DFT results

wurtzite AlSb (P6$_{3}$mc), -4.5% biaxial strain in the (0001) plane, other dimensions held
functional: DFT (PBE)
computed direct gap E$_{g}$,dir: 1.482 eV
observed: unstrained AlSb (phase not stated): smallest direct gap = 2.3 eV (0 K, at zone centre)

BaAlPbH (P3m1)
functional: hybrid DFT (HSE06)
computed direct band gap: 0.78 eV
theoretical density: 6.18 g/cc
formation energy with respect to competing phases: -35 meV/atom

Rb2LiRhBr6 (Fm-3m)
functional: HSE06, on PBEsol's cells
HSE06 gap pressure coefficient ∂E$_{g}$/∂p: -28.0 meV per GPa

Cs2PbFe(CN)6 (R-3), no spin
functional: r2SCAN+rVV10
atomic volume: 20 Å^3/atom

SnCdTe$_{2}$ (P$\bar{6}$m2)
functional: rev-vdW-DF2
remark: doubtful: it includes the strain energy of another functional's geometry
formation energy from the elements: -0.2 eV/atom

ordered Ba$_{0.5}$Sr$_{0.5}$TiO$_{3}$ (R3m)
functional: DFT (r2SCAN)
static dielectric constant κ: 75
observed: Ba0.5Sr0.5TiO3 (alloy, Pm-3m): static permittivity = 1994 (ceramic, 298 K, at 100 MHz)

AlB$_{3}$O$_{6}$ (Iba2)
functional: r2SCAN+rVV10
theoretical density: 2.82 g/cc
atomisation energy per atom: 6.57 eV/atom

CaAl$_{2}$Ga$_{2}$ (P$\bar{3}$m1)
functional: DFT (r2SCAN)
remark: without LO-TO splitting
maximum zone-center phonon frequency (no LO-TO splitting): 260 1/cm

YSc$_{2}$In$_{2}$N$_{5}$ (Imm2)
functional: PW91
remark: doubtful: it includes the strain energy of another functional's geometry
formation energy from the elements: -1.0 eV/atom

GeAsSe (Pnna), two-dimensional (2D) nanosheet, 2 layers
functional: PBE+D3(BJ)
average nearest-neighbor distance: 2.410 angstrom
out-of-plane distance between the outermost atoms: 9.214 angstrom
mean interlayer distance: 5.819 angstrom

NaBaScH6 (F-43m)
functional: DFT (r2SCAN)
formation energy from the elements: -0.4 eV/atom

LaCr$_{2}$Si$_{2}$ (I4/mmm)
functional: DFT (PBE)
largest site-resolved magnetic moment: 2.31 Bohr magnetons
volume magnetization μ$_{0M}$: 0.00 T
absolute DOS spin polarization at E$_{F}$: 0.0 %
energy by which FM order is favored over the best competing order: -213 meV per magnetic atom

CuScTe$_{2}$ (P3m1)
functional: DFT (r2SCAN)
maximum electromechanical coupling coefficient k_t²: 0.8 %
d$_{33}$,max: 5.5 pC/N
largest e$_{33}$ over all crystal orientations: 0.39 C/m2
maximum e$_{31}$,f: 0.25 C/m2
maximum longitudinal piezoelectric voltage coefficient: 27.5 mV m/N
highest thin-film figure of merit for energy harvesting (e31,f²/ε): 0.3 GPa

Ni$_{2}$Ga$_{3}$ (P$\bar{3}$m1), +2% biaxial strain in the (0001) plane, other dimensions held
functional: DFT (r2SCAN)
c-axis resistivity scaling figure of merit (ρ$_{0λ}$): 19.28 10⁻¹⁶ Ω m²
average in-plane stress (tensile positive): 5.922 GPa

CuAlS$_{2}$ (F$\bar{4}$3m)
functional: DFT (r2SCAN)
theoretical density: 3.48 g/cc
formation energy with respect to competing phases: 130 meV/atom
atomisation energy per atom: 4.19 eV/atom
observed: CuAlS2 (I-42d): density = 3.45 g/cm³

LuRu (Pm-3m)
functional: DFT (r2SCAN)
theoretical density: 12.61 g/cc
formation energy with respect to competing phases: -3 meV/atom
atomisation energy per atom: 5.76 eV/atom
D(E$_{F}$): 0.79 per eV per atom